First-principles data

B2 RuTi (Pm-3m) by RPBE -> volume of the unit cell 29.79 Å³, number of atoms in the cell 2
rhombohedral Ga4NP2Bi (R3m) by DFT-LDA -> volume of the conventional unit cell (hexagonal axes, Z = 3) 475.7 Å³, volume per atom 19.82 Å³
monoclinic ZnLiNaSe2 (Cm) by PET-OMAD-S+D3(BJ) (machine-learned potential) -> volume of the conventional unit cell (Z = 2) 193.9 Å³, volume per atom 19.39 Å³
CsNa2P (R-3m) by HSEsol -> volume of the unit cell (hexagonal axes, Z = 3) 374.9 Å³
rhombohedral InCsF3 (R-3) by DFT (PBEsol) -> volume of the unit cell (hexagonal axes) 608.8 Å³, number of atoms in the cell 30
tetragonal yttrium orthovanadate (YVO4) (I4_1/amd) by DFT (PBEsol) -> unit cell volume (24 atoms) 315.6 Å³
Hf2ZrC2N (C2/m) by DFT (PBEsol) -> unit cell volume 290.3 Å³, number of atoms in the cell 24, volume per atom 12.10 Å³
HgAsP (P3m1) by r2SCAN+rVV10 -> volume of the unit cell (3 atoms) 74.85 Å³
Hf4Ni7PdSn4 (P-43m) by BEEF-vdW -> volume of the conventional unit cell 255.6 Å³, number of formula units Z 1, volume per atom 15.98 Å³
tetragonal LiSc2Mg2 (I4/mmm) by r2SCAN meta-GGA -> unit cell volume (10 atoms) 222.7 Å³
CsOs2O6 (Fd-3m) by rVV10 -> volume of the conventional unit cell (Z = 8) 1086 Å³
orthorhombic WTa2C3 (Immm) by DFT (PBEsol) -> unit cell volume 128.3 Å³, number of atoms in the cell 12
cubic MoKCs2F6 (Fm-3m) by r2SCAN+U -> unit cell volume 783.6 Å³, number of formula units Z 4
trigonal SrNa2S2 (P-3m1) by r2SCAN meta-GGA -> unit-cell volume 122.9 Å³, number of atoms in the cell 5
orthorhombic ZrMnBa2S5 (Cmc2_1) by r2SCAN+rVV10 -> cell volume V (Z = 4) 900.0 Å³
orthorhombic CuSr (Pnma) by r2SCAN meta-GGA -> volume of the conventional unit cell (Z = 4) 226.2 Å³
Hf3Mo3AlAs2 (P-62m) by r2SCAN meta-GGA -> conventional cell volume (Z = 1) 153.3 Å³, volume per atom 17.03 Å³
monoclinic La2C2F (C2/c) by r2SCAN meta-GGA -> unit cell volume (Z = 4) 385.0 Å³
tetragonal Sn3Cd2ZnO6 (P4mm) by rev-vdW-DF2 -> unit cell volume 206.4 Å³, number of formula units Z 1
tetragonal Hf2PbCs2O6 (I4/mmm) by DFT (PBEsol) -> cell volume V (22 atoms) 398.0 Å³
trigonal GaSc3CN (P-3m1) by r2SCAN meta-GGA -> unit cell volume (Z = 2) 180.6 Å³
cubic In4SbN3 (Pm-3m) by PET-OMAD-S (machine-learned potential) -> unit cell volume (8 atoms) 137.1 Å³
face-centered cubic gold by BLYP -> volume of the unit cell (4 atoms) 77.72 Å³, volume per atom 19.43 Å³
LiPS (P21/m) by rVV10 -> volume of the unit cell 114.3 Å³, number of atoms in the cell 6
rhombohedral aluminum nitride (AlN) (R3m) by PET-OMat-S+D3(BJ) (machine-learned potential) -> unit cell volume (hexagonal axes, Z = 15) 312.8 Å³
hexagonal Ti3YN4 (P6_3/mmc) by GFN1-xTB (tight binding) -> unit cell volume 158.0 Å³, number of atoms in the cell 16
triclinic HgPb3Se4 (P1) by r2SCAN meta-GGA -> conventional cell volume 467.5 Å³, number of atoms in the cell 16, volume per atom 29.22 Å³
In4Bi2SeS (I-4m2) by HSE06 hybrid DFT -> cell volume (16 atoms) 434.1 Å³, volume per atom 27.13 Å³
cubic Ba6N2BiAs (Fm-3m) by PET-MAD-S 1.6+D3(BJ) (machine-learned potential) -> unit-cell volume 1271 Å³, number of atoms in the cell 40
BaTaO3 (Pm-3m) by PET-OMAD-S (machine-learned potential) -> volume of the unit cell (5 atoms) 67.65 Å³
rhombohedral PbZnSSe (R3m) by PET-OMAD-S (machine-learned potential) -> cell volume V (hexagonal axes) 258.8 Å³, number of formula units Z 3
monoclinic zinc gallium selenide (ZnGa2Se4) (C2) by DFT (PBEsol) -> unit cell volume 330.7 Å³, number of atoms in the cell 14